## TaCo2Rh (P4/mmm)
r²SCAN with spin–orbit coupling results
orbital magnetic moment of cobalt with spins along c: 0.055 μ_B
Co orbital magnetic moment (spin quantization axis along a): 0.058 μ_B
Rh orbital magnetic moment (spin quantization axis along a): -0.005 μ_B

## tetragonal barium cobalt platinum nitride (Ba2CoPtN) (P4/mmm, #123)
r²SCAN with spin–orbit coupling results
orbital magnetic moment of cobalt with spins along c: 0.043 μ_B
Co orbital magnetic moment (spin quantization axis along a): 0.065 μ_B

## rhombohedral intermetallic YCo (R-3m, #166)
r²SCAN with spin–orbit coupling results
orbital magnetic moment of yttrium with spins along c: 0.000 μ_B
orbital magnetic moment of cobalt with spins along c: 0.052 μ_B
Co orbital magnetic moment (spin quantization axis along a): 0.056 μ_B

## VIrGa (Cmcm)
r²SCAN with spin–orbit coupling results
V orbital moment for magnetization along the b axis: 0.033 μ_B
orbital magnetic moment of vanadium with spins along c: -0.003 μ_B

## tetragonal lanthanum magnesium iron carbide (La2MgFeC) (P4/mmm, #123)
r²SCAN with spin–orbit coupling results
orbital magnetic moment of iron with spins along c: 0.047 μ_B

## Ta4MnCo (I422)
r²SCAN with spin–orbit coupling results
orbital magnetic moment of tantalum with spins along c: -0.019 μ_B
orbital magnetic moment of cobalt with spins along c: 0.071 μ_B
Mn orbital magnetic moment (spin quantization axis along a): -0.034 μ_B
Co orbital magnetic moment (spin quantization axis along a): 0.055 μ_B

## ScCoRh2C (P4/mmm)
r²SCAN with spin–orbit coupling results
orbital magnetic moment of cobalt with spins along c: 0.037 μ_B

## MoAt3 (P63/mcm)
r²SCAN with spin–orbit coupling results
orbital magnetic moment of molybdenum with spins along c: 0.233 μ_B

## Ti2TaCo3 (P4/mmm)
r²SCAN with spin–orbit coupling results
orbital magnetic moment of titanium with spins along c: -0.006 μ_B

## tetragonal nickel chromium nitride (NiCrN2) (I-42d, #122)
r²SCAN with spin–orbit coupling results
orbital magnetic moment of nickel with spins along c: 0.060 μ_B
orbital magnetic moment of chromium with spins along c: -0.014 μ_B
Ni orbital magnetic moment (spin quantization axis along a): 0.060 μ_B
Cr orbital magnetic moment (spin quantization axis along a): -0.011 μ_B

## trigonal intermetallic NiRhCu (P3m1, #156)
r²SCAN with spin–orbit coupling results
orbital magnetic moment of nickel with spins along c: 0.058 μ_B
Ni orbital magnetic moment (spin quantization axis along a): 0.052 μ_B

## hexagonal intermetallic YCo3Sn2 (P6/mmm, #191)
r²SCAN with spin–orbit coupling results
orbital magnetic moment of cobalt with spins along c: 0.089 μ_B
Co orbital magnetic moment (spin quantization axis along a): 0.075 μ_B

## tetragonal lanthanum cobalt ruthenium arsenide (La2Co3RuAs4) (P-4m2, #115)
r²SCAN with spin–orbit coupling results
orbital magnetic moment of lanthanum with spins along c: -0.001 μ_B

## orthorhombic intermetallic Sc3CoPt2 (Cmmm, #65)
r²SCAN with spin–orbit coupling results
orbital magnetic moment of cobalt with spins along c: 0.049 μ_B
Co orbital moment for magnetization along the b axis: 0.047 μ_B

## tetragonal intermetallic NiIrAu (P4/nmm, #129)
r²SCAN with spin–orbit coupling results
orbital magnetic moment of nickel with spins along c: 0.034 μ_B

## CoNi8Cu2 (C2/m)
r²SCAN with spin–orbit coupling results
Co orbital moment for magnetization along the b axis: 0.075 μ_B